r2SCAN gives V2Ir5Pt (Amm2) a mean V Bader volume of 8.5 Å^3, a mean Ir Bader volume of 15.7 Å^3 and a mean Pt Bader volume of 15.9 Å^3.